Computed values

r2SCAN gives Zn2K2RbF7 in I4/mmm, #139 an average phonon frequency of the Rb atoms of 107 cm^-1, an average phonon frequency of the K atoms of 131 cm^-1, an average phonon frequency of the Zn atoms of 194 cm^-1 and an average phonon frequency of the F atoms of 243 cm^-1.

r2SCAN gives InCu2Ho2 in P4/mbm, #127 an average phonon frequency of the Ho atoms of 92 cm^-1, an average phonon frequency of the Cu atoms of 133 cm^-1 and an average phonon frequency of the In atoms of 95 cm^-1.

r2SCAN predicts that SnZnTeO6 in P321, #150 has an average phonon frequency of the Zn atoms of 152 cm^-1, an average phonon frequency of the Sn atoms of 209 cm^-1, an average phonon frequency of the Te atoms of 262 cm^-1 and an average phonon frequency of the O atoms of 476 cm^-1.

r2SCAN+rVV10 predicts that PbBi4Te7 in P-3m1 has an average phonon frequency of the Pb atoms of 59 cm^-1, an average phonon frequency of the Bi atoms of 68 cm^-1 and an average phonon frequency of the Te atoms of 91 cm^-1.

r2SCAN+rVV10 predicts that full-Heusler AuBa2Sb has an average phonon frequency of the Ba atoms of 74 cm^-1, an average phonon frequency of the Au atoms of 35 cm^-1 and an average phonon frequency of the Sb atoms of 91 cm^-1.

r2SCAN gives Ni9Mg2Y in R-3m, #166 an average phonon frequency of the Y atoms of 142 cm^-1, an average phonon frequency of the Mg atoms of 233 cm^-1 and an average phonon frequency of the Ni atoms of 195 cm^-1.

r2SCAN predicts that C40 TiSi2 in P6222 has an average phonon frequency of the Ti atoms of 277 cm^-1 and an average phonon frequency of the Si atoms of 274 cm^-1.

r2SCAN+rVV10 predicts that Al2Ag2Te3S in C2, #5 has an average phonon frequency of the Ag atoms of 75 cm^-1, an average phonon frequency of the Al atoms of 291 cm^-1, an average phonon frequency of the Te atoms of 111 cm^-1 and an average phonon frequency of the S atoms of 249 cm^-1.